Calculated properties

tetragonal CuGaS2 (101) covered by tetragonal InGaP2 (112) [zincblende (110)], fit 2; r2SCAN+rVV10; ideal work of separation (W_sep): 0.955 J m⁻²; d_min (film–substrate): 2.18 angstrom; potential step due to the interface dipole: -0.0906 eV
monoclinic Ba3As14 (011) covered by hexagonal MoSe2 (0001); r2SCAN+rVV10; ideal work of separation (W_sep): 0.15 J m⁻²; d_min (film–substrate): 2.99 angstrom; potential step due to the interface dipole: 0.34 eV
orthorhombic Cu3Ge (001) covered by cubic Pd3Sn (100); r2SCAN+rVV10; ideal work of separation (W_sep): 3.22 J m⁻²; d_min (film–substrate): 2.34 angstrom; V_CPD: 0.30 eV
Pnma La2TiO5(001) on F-43m CdTe(110); r2SCAN+rVV10; ideal work of separation (W_sep): 0.59 J m⁻²; d_min (film–substrate): 2.19 angstrom; potential step due to the interface dipole: -1.27 eV
P-3m1 TiTe2(0001) on P-4m2 InGaSb2(100) [zincblende (110)]; r2SCAN+rVV10 (remark: this method failed a lab check: work of separation); ideal work of separation (W_sep): 0.25 J m⁻²
t-ZrO2 (101) covered by rhombohedral Ge4As2Te7 (0001); r2SCAN+rVV10; ideal work of separation (W_sep): 0.349 J m⁻²; d_min (film–substrate): 3.00 angstrom; potential step due to the interface dipole: -0.253 eV
Fm-3m LaSb(100) on Fm-3m Cu(100); r2SCAN+rVV10; ideal work of separation (W_sep): 1.76 J m⁻²; d_min (film–substrate): 2.58 angstrom; V_CPD: -0.802 eV
CrVO4-type InVO4 (001) covered by monoclinic Ta2Se3 (10-1); r2SCAN+rVV10 (remark: this method failed a lab check: work of separation); ideal work of separation (W_sep): 0.797 J m⁻²